Fe7ZnAl4 (P-3m1) by DFT (r2SCAN) => first-neighbor distance r(Fe–Fe) 2.42 Å, nearest-neighbour Fe–Al distance 2.48 Å, nearest-neighbour Fe–Zn distance 2.51 Å
YPuBr5 (P2_1/m) by r²SCAN+rVV10 => atomic volume 29.9 Å³ per atom